## orthorhombic LaPd6Pt6 (Immm)
r2SCAN results
colour CIELAB (L*): 82
colour CIELAB (a*): 2
colour CIELAB (b*): 3
colour CIELAB (C*): 3

## Ca2ZnSb2 (Cmc21), electrons
r2SCAN+SOC results
remark: The undoped crystal's own electrons and holes change the coefficient by 10 μV/K or more up to 10¹⁸ per cm³ at 600 K and up to 10¹⁹ at 900 K, and the second set's often at heavier doping and lower temperature too. Those values hang on the gap, and on giving electrons and holes the same relaxation time. r2SCAN usually makes a gap too narrow. HSE06 gives these bands a gap of 0.49 eV
Seebeck coefficient at 600 K (doping 1e+18 per cm³): -233 μV/K
Seebeck coefficient at 600 K (doping 1e+19 per cm³): -280 μV/K
Seebeck coefficient at 600 K (doping 1e+20 per cm³): -116 μV/K

## orthorhombic Co2Fe3Ni (Cmmm), on the lattice of Fe3PtCo2
PBEsol results
magnetic moment: 1.95 μB/atom

## Tl2HgNpCl8 (P2/m)
r2SCAN+rVV10 results
cohesive energy: 3.25 eV/atom
density: 4.86 g/cm³
formation energy with spin-orbit coupling: -1.491 eV/atom

## monoclinic AlKO8S2 (C2/m)
r2SCAN results
quadrupole coupling size (Al): 1.70 MHz
highest NQR line (Al): 0.481 MHz
field gradient Vzz (S): -3.19 ×10²¹ V/m²
field gradient's asymmetry (S): 0.26
quadrupole coupling size (S): 5.35 MHz
highest NQR line (S): 2.70 MHz

## Ni9CuGa2 (P4/mmm)
r2SCAN results
field gradient Vzz (Cu): -0.20 ×10²¹ V/m²
field gradient's asymmetry (Cu): 0.00
quadrupole coupling size (Cu): 1.06 MHz
highest NQR line (Cu): 0.530 MHz
field gradient Vzz (Ga): -0.36 ×10²¹ V/m²
field gradient's asymmetry (Ga): 0.00

## monoclinic B2O5Sr2 (P21/c), p-type carriers
r2SCAN+SOC results
remark: The holes are so heavy that they may hop rather than move in bands, which the calculation assumes
highest power factor over relaxation time (300 K): 8.8 ×10¹⁰ W/(m K² s)
highest power factor over relaxation time (600 K): 8.9 ×10¹⁰ W/(m K² s)

## orthorhombic N3TaZn2 (Cmc21), W-on-Ta substitution (WTa), in equilibrium with the phases into which the crystal would decompose
r2SCAN with HSE06 band edges results
formation energy with Fermi level at valence band top (charge 0): 1.39 eV
formation energy with Fermi level at valence band top (charge -1): 4.54 eV

## rhombohedral BaK2O8Pb3 (R3m)
r2SCAN results
electron density of states mass: 0.43 m_e
effective density of conduction states at 300 K: 7.2e+18 per cm³
distance to the next conduction band: 2.31 eV
hole mass: 8.3 m_e
hole density of states mass: 15 m_e
effective density of valence states at 300 K: 1.5e+21 per cm³

## hexagonal Fe3Ge2Mn3 (10-10) (P-6m2)
r2SCAN results
adsorption energy of whole N2 in r2SCAN: -0.27 eV

## rhombohedral B6Ba7InO18 (R-3)
r2SCAN results
remark: metallic, and in good metals electrons carry most of the heat
bulk over shear modulus: 2.34
longitudinal sound speed: 4.53 km/s
transverse sound speed: 2.36 km/s
mean sound speed: 2.64 km/s
Debye temperature: 318 K
minimum lattice thermal conductivity: 0.84 W/(m K)

## monoclinic CaRu2Si4Sr (Pm)
r2SCAN results
plasma frequency: 3.69 eV
rms Fermi velocity: 5.09 ×10⁵ m/s
resistivity times mean free path: 19.2 ×10⁻¹⁶ Ω m²
lowest plasma frequency: 2.73 eV
highest plasma frequency: 4.31 eV
resistivity times mean free path along best axis: 14.9 ×10⁻¹⁶ Ω m²